AMSET without the carriers' screening of phonons (r2SCAN's bands fitted to HSE06's, with spin-orbit coupling) gives CsAg(SeO$_{4}$)$_{2}$ [C2/m, monoclinic] an electron mobility at 600 K (AMSET) of 1 cm2/V·s, a maximum n-type power factor at 600 K (AMSET) of 3.5 μW/(cm K²), an AMSET thermopower at n = 10¹⁹ cm⁻³ and T = 600 K of -578 μV K⁻¹, a peak n-type ZT at 600 K with an assumed lattice thermal conductivity of 0.19, an AMSET electron mobility along the second-best axis at 600 K of 0.0 cm2/V·s and an inverse electron lifetime due to polar phonons in the impurity-free crystal at 600 K of 1043.8 per ps.

AMSET, without screening, in r2SCAN with spin-orbit coupling predicts that ScRhTe [F-43m] (temperature: 600, carriers: electrons, doping: 19) has an electron mobility at 600 K (AMSET) of 48 cm2/V·s, an AMSET thermopower at n = 10¹⁹ cm⁻³ and T = 600 K of -493 μV K⁻¹ and a maximum n-type power factor at 600 K (AMSET) of 69.2 μW/(cm K²).

AMSET without the carriers' screening of phonons (r2SCAN's bands fitted to HSE06's, with spin-orbit coupling) predicts that PbCu2O2 [C2/c] (temperature: 600, bands: hse06, carriers: electrons, doping: 19) has an electron mobility at 600 K (AMSET) of 20 cm2/V·s, an AMSET electron mobility along the second-best axis at 600 K of 19 cm2/V·s, a polar optical phonon (POP) fraction of intrinsic electron scattering at 600 K of 99 %, an inverse electron lifetime due to polar phonons in the impurity-free crystal at 600 K of 198.6 per ps, an AMSET carrier mobility at an n-type doping level of 10¹⁹ cm⁻³ and T = 600 K of 18 cm2/V·s and an electron conductivity σ$_{n}$ at 600 K (10¹⁹ electrons/cm³, AMSET) of 29 S/cm.